DFT results

PBE, from the optical spectrum predicts that C14 CaMg2 (wavelength: 250, thickness: 10) has a plasma frequency ωp of the free electrons of 4.41 eV. r2SCAN+rVV10, from the optical spectrum gives Ca3CuZr2N4 [R3m, rhombohedral] a plasma frequency ωp of the free electrons of 2.64 eV. r2SCAN, from the optical spectrum gives Li15Cu8Si8 [R-3m, rhombohedral] a plasma frequency ωp of the free electrons of 5.59 eV. r2SCAN, from the optical spectrum predicts that Ca3PbSn2 [Cmcm, orthorhombic] has a plasma frequency ωp of the free electrons of 2.98 eV. r2SCAN+rVV10, from the optical spectrum predicts that 1T-SiTe2 [P-3m1] has a plasma frequency ωp of the free electrons of 3.50 eV. r2SCAN, from the optical spectrum predicts that RbBa3Bi4O12 [R32] has a plasma frequency ωp of the free electrons of 3.18 eV. r2SCAN+rVV10, from the optical spectrum predicts that In3TaF6 [P-31m, trigonal] has a plasma frequency ωp of the free electrons of 5.71 eV. r2SCAN, from the optical spectrum predicts that Au2InAl2 [I4/mmm, tetragonal] has a plasma frequency ωp of the free electrons of 8.02 eV. r2SCAN, from the optical spectrum predicts that V2IrB2 [P4/mbm, tetragonal] has a plasma frequency ωp of the free electrons of 3.26 eV. r2SCAN, from the optical spectrum gives YZnSi [P63/mmc, hexagonal] a plasma frequency ωp of the free electrons of 4.36 eV. r2SCAN, from the optical spectrum predicts that Na3RhSi [P4/nmm, tetragonal] has a plasma frequency ωp of the free electrons of 3.66 eV. r2SCAN+rVV10, from the optical spectrum gives SrAs [P63/mmc, hexagonal] a plasma frequency ωp of the free electrons of 4.52 eV. r2SCAN, from the optical spectrum predicts that NaCl-type zirconium monosulfide has a plasma frequency ωp of the free electrons of 9.05 eV. r2SCAN, from the optical spectrum gives Sc2Pt3In [P-3m1, trigonal] a plasma frequency ωp of the free electrons of 5.66 eV. r2SCAN+rVV10, from the optical spectrum gives Mo2In9S4 [P-3m1, trigonal] (wavelength: 633, thickness: 10) a plasma frequency ωp of the free electrons of 6.27 eV. r2SCAN, from the optical spectrum gives Dy2Sc3S6 [C2/c, monoclinic] a plasma frequency ωp of the free electrons of 3.95 eV. r2SCAN, from the optical spectrum gives In4Sn [R3m, rhombohedral] (wavelength: 633, thickness: 10) a plasma frequency ωp of the free electrons of 8.49 eV. r2SCAN, from the optical spectrum predicts that CuSeS [Pmn21, orthorhombic] has a plasma frequency ωp of the free electrons of 4.66 eV.